We ran DFT (r2SCAN) on ruthenium-99 Mössbauer spectra of Hf-Ta-Ru compound HfTa$_2$Ru$_3$ (P4/mmm, #123) and found that its site-averaged isomer shift δ$_{IS}$ (rel. to Ru metal) is -0.04 mm/s.
We ran hybrid DFT (HSE06) on the (11-3) surface of La2MgIrO6 (P21/c) (ending in O over 3 O, from the bulk band edges) and found that its surface ionization potential (IP) is 5.2 eV.
We ran hybrid DFT (HSE06) on zirconium tin fluoride (ZrSn$_3$F$_{10}$) (Cmcm, #63) and found that its calculated band gap E$_g$ is 5.1 eV.
When the Lu-Ir-Ga compound Lu$_3$Ir$_3$Ga$_8$ (Immm, #71) is calculated with DFT (r2SCAN), the ε$_1$ at 633 nm is 7.0 and the ε$_2$ at 633 nm is 19.
We ran r2SCAN+D4 on Ta2Te3 (C2/m) and found that its barrier height for layer gliding is 1.83 meV/Å^2 and its sliding barrier ΔE$_{slide}$ (larger value if there are two inequivalent gaps) is 1.83 meV/Å^2.
When a neutral Tl-site vacancy (VTl) in palladium silver thallium chloride (PdAgTl$_2$Cl$_6$) (Fm$\bar{3}$m, #225) (40-atom supercell, elemental reference states) is calculated with hybrid DFT (HSE06) (remark: doubtful: it includes the strain energy of another functional's geometry), the formation energy is 1.8 eV.
We ran r2SCAN+SOC on Hf2VNi9 (P4/mmm) and found that its m$_{orb}$(V) for M ∥ c is -0.015 μB.
When the Zr-Cr-Bi compound Zr$_6$CrBi$_2$ (P$\bar{6}$2m, #189) is calculated with DFT (r2SCAN), the net magnetization is 0.3 Bohr magnetons per atom.
When the Y-Hf-Ru compound YHf$_4$Ru$_5$ (P4/mmm, #123) is calculated with DFT (r2SCAN), the reflectance at 450 nm is 43 %, the reflectance at 550 nm is 50 %, the reflectance at 633 nm is 55 % and the reflectance at 650 nm is 55 %.
When ZrCu$_2$TeSe$_2$ (C2/m, #12) is calculated with HSE06+SOC, the intrinsic S at 300 K is 415 μV K⁻¹, the intrinsic S at 600 K is 221 μV K⁻¹ and the intrinsic S at 900 K is 152 μV K⁻¹.
When vanadium phosphide (V$_{12}$P$_7$) (P$\bar{6}$, #174) is calculated with DFT (r2SCAN), the atomic volume is 13 Å^3/atom.
When yttrium zirconium nitride (YZr$_5$N$_6$) (C2/m, #12) is calculated with DFT (r2SCAN), the small-sphere absorption in water over the 400–700 nm range is 63 μm²/μm³ and the small-sphere absorption in water over the 700–1350 nm range is 0.85 μm²/μm³.
When an O-site vacancy complexed with interstitial H (V$_{\mathrm{O}}$–H$_{\mathrm{i}}$) in ferroelectric orthorhombic hafnium oxide is calculated with hybrid DFT (HSE06), the metastable (2+/3+) charge transition level above the VBM is 3.70 eV, the metastable (2+/3+) charge transition level below the CBM is 2.39 eV, the metastable (2−/−) charge transition level above the VBM is 5.63 eV, the metastable (2−/−) charge transition level below the CBM is 0.46 eV, the metastable (3−/2−) charge transition level above the VBM is 5.42 eV and the metastable (3−/2−) charge transition level below the CBM is 0.67 eV.
We ran DFT (r2SCAN) on ordered Hf$_{0.5}$Zr$_{0.5}$C (P4/mmm, #123) and found that its elongation of the equilibrium crystal shape is 1.01, its flatness of the equilibrium crystal shape is 1, its ⟨γ⟩_Wulff is 1.78 J m⁻², its E$_f$ of a 5 nm nanoparticle is -0.828 eV atom⁻¹ and its Wulff shape sphericity Ψ is 0.81.
We ran r2SCAN+rVV10 with HSE06 band edges on trigonal Si$_3$N$_4$ (10$\bar{1}$0) grown on cubic C (110) and found that its E$_v$(Si$_3$N$_4$) - E$_v$(C) is -0.49 eV and its E$_c$(Si$_3$N$_4$) - E$_c$(C) is 0.35 eV. Measurements on the interface of C with Si3N4 find a valence band offset of 2.7 eV (C's edge is the higher, film, C is epitaxial graphene on 6H-SiC, XPS).
When Mo5O12 (Pbcn) is calculated with hybrid DFT (HSE06), the calculated direct band gap is 2.08 eV and the ρ is 3.69 g/cc.